Simulation summary

r2SCAN predicts that AlPtSi (P4/nmm) has a conventional cell volume of 98.04 Å³, a number of atoms in the cell of 6 and a volume per atom of 16.34 Å³.
HSE06+D3 predicts that (C2H5ON)(As4O6) (C2) has a conventional cell volume of 1005 Å³, a number of formula units Z of 4 and a volume per atom of 13.22 Å³.
r2SCAN predicts that GaLa2Rh2 (C2/c) has a conventional cell volume of 440.6 Å³ and a number of atoms in the cell of 20.
rigid-ion Morse (force field) gives CaGeLi2O4 (I-42m) a conventional cell volume of 176.6 Å³ and a number of formula units Z of 2.
r2SCAN predicts that InP has a conventional cell volume of 205.8 Å³ and a number of atoms in the cell of 8.
PBE predicts that MnS (P63/mmc) has a conventional cell volume (4 atoms) of 64.91 Å³.
HSE06 predicts that Cs2F6Sn (P-3m1) has a conventional cell volume of 181.9 Å³, a number of atoms in the cell of 9 and a volume per atom of 20.21 Å³.
r2SCAN predicts that Co2PtAl4 (Imm2) has a conventional cell volume of 185.1 Å³ and a number of formula units Z of 2.